r²SCAN with spin-orbit coupling in second variation gives B4 Fe2 Mn1 in No. 71 an orbital moment of the most magnetic atom in r2SCAN of 0.006 μB.